Simulation summary

formula, symmetry, theory, remark, total magnetic moment [μB per formula unit]
CN2Na2, "C2/m, No. 12", HSE06, -, 0.00
MnIr2Sn4, R-3m, HSE06, not the ground state; doubtful: it relaxed to a cell whose proportions differ from the given one's by over 8%, 4.09